double perovskite Ca₃TeO₆ was studied in r2SCAN+rVV10, where its net moment per formula unit equals 0.00 μB.
BaLaFeSbO₆ (Cm, No. 8) was studied in HSE06 (remark: another spin order may be lower), where its total magnetic moment per formula unit equals 4.0 μB.
Within r2SCANh, MnPtO₄ (P1̄, No. 2) is found to have a total spin moment of 0.00 μB per formula unit.
Ta₃₃Ni₇Si₈ (I422, No. 97) was studied in r2SCAN, where its total spin moment equals 0.00 μB/formula unit.
KMnAl₁₀O₁₇ (R3m, No. 160) was studied in r2SCAN (remark: another spin order may be lower), where its magnetic moment per formula unit equals 4.00 μB.
Within BEEF-vdW, CrPt₄Ag₃ (I4/mmm, No. 139) (remark: another spin order may be lower) is found to have a total magnetic moment per formula unit of 3.17 μB.
Within r2SCAN, Ti₂V₁₁ (R3̄m, No. 166) is found to have a total spin moment of 1.48 μB per formula unit.
Within r2SCAN, ScMnRhSi₂ (I4̄m2, No. 119) is found to have a total spin moment of 0.00 μB per formula unit.